DFT results

compound  symmetry  case  theory  remark  result
TaNiS5  Cmcm  -  r2SCAN+rVV10  -  rms displacement at 298 K (Ni, a) 0.076 Å; rms displacement at 298 K (Ni, b) 0.097 Å; rms displacement at 298 K (Ni, c) 0.072 Å; rms displacement at 298 K (Ta, a) 0.064 Å; rms displacement at 298 K (Ta, b) 0.092 Å; rms displacement at 298 K (Ta, c) 0.072 Å
TiNbVMo  F-43m  -  DFT (r2SCAN)  -  magnetic moment 0.00 μB/atom
Fe4Al3  I4/mmm  -  DFT (r2SCAN)  -  shear modulus 75.4 GPa; Young's modulus 192 GPa; Poisson ratio 0.27; density 5.67 g/cm³; hydrostatic bulk modulus 142 GPa; universal anisotropy index 1.9
NdSBr  P21/c  at 600 K  r2SCAN+rVV10  -  lattice thermal conductivity within one 100 nm grain (a) 0.67 W/(m K); lattice thermal conductivity within one 100 nm grain (b) 1.1 W/(m K); lattice thermal conductivity within one 100 nm grain (c) 1.0 W/(m K)
Cr2UVO8  Cmmm  -  r2SCAN+U  -  hole mass (along c) 1.5 m_e; hole mass (along b) 1.9 m_e; hole mass (along a) 4.5 m_e
ScHfRuRh  F-43m  -  DFT (r2SCAN)  -  states at the Fermi level per eV per atom of its element (Sc 3d) 0.17; states at the Fermi level per eV per atom of its element (Hf 5d) 0.25; states at the Fermi level per eV per atom of its element (Ru 4d) 0.21; states at the Fermi level per eV per atom of its element (Rh 4d) 0.25
Li3Ce2PuS6  C2/m  -  DFT (r2SCAN)  -  electron mass (at 4° from the normal to the bc plane) 14 m_e; electron mass (along b) 23 m_e; electron mass (at 4° from c) 29 m_e
C4H10O  P1  external pressure of 3 GPa  HSE06+D3(BJ)  -  lowest optical phonon at the zone centre (negative if imaginary) 72.00 cm⁻¹
Li2ZrGeS4  P2/m  -  DFT (r2SCAN)  -  field gradient Vzz (Zr) -6.28 ×10²¹ V/m²; field gradient's asymmetry (Zr) 0.13; quadrupole coupling size (Zr) 26.7 MHz; highest NQR line (Zr) 7.99 MHz; field gradient Vzz (Ge) 1.65 ×10²¹ V/m²; field gradient's asymmetry (Ge) 0.23
LiPb(11-20) [R-3m]/VN(100) [Fm-3m] stack  -  -  r2SCAN+rVV10  -  work of separation 1.00 J/m²; shortest distance across 2.04 Å; contact potential 0.00656 eV
Na2Mg(H2P2O7)2·4H2O  P21/m  -  r2SCAN+rVV10  -  energy above hull 13 meV/atom; cohesive energy 4.47 eV/atom; density 2.22 g/cm³
non-crystalline 49.1CaO–22.7Al2O3–28.2SiO2 (mol%)  -  -  r2SCAN+rVV10  a learned potential made the glass  Cahill-Pohl minimum thermal conductivity at 300 K 1.1 W/(m K); Cahill-Pohl minimum thermal conductivity at high temperature 1.3 W/(m K); longitudinal speed of sound 6.26 km/s; transverse speed of sound 3.36 km/s